Calculated properties

Calculations on CsKAuCl (R3m, no. 160) with r2SCAN meta-GGA yield a unit cell volume (hexagonal axes, 12 atoms) of 471.7 Å³.
With DFT (PBEsol), we obtain for PbSi3C2Ge2 (Cm, no. 8) a unit cell volume of 286.1 Å³, a number of atoms in the cell of 16 and a volume per atom of 17.88 Å³.
Calculations on V2Te (I4/mmm, no. 139) with MS2 yield a cell volume (Z = 2) of 94.05 Å³.
Calculations on Nb3V3C5N (P4/mmm, no. 123) with HSE06 hybrid DFT yield a unit-cell volume (12 atoms) of 119.3 Å³.
Calculations on cadmium tetraphosphide (P21/c, no. 14) with LAK yield a volume of the unit cell of 215.7 Å³ and a number of atoms in the cell of 10.
With DFT-LDA, we obtain for LiSe5S3 (P1, no. 1) a unit cell volume of 194.1 Å³, a number of formula units Z of 1 and a volume per atom of 21.57 Å³.
With LAK, we obtain for BaSrHf2O6 (P4/mmm, no. 123) a unit cell volume (10 atoms) of 144.2 Å³.
Calculations on potassium manganese chloride (R-3c, no. 167) with r2SCAN+U yield a cell volume V (hexagonal axes) of 755.4 Å³ and a number of atoms in the cell of 30.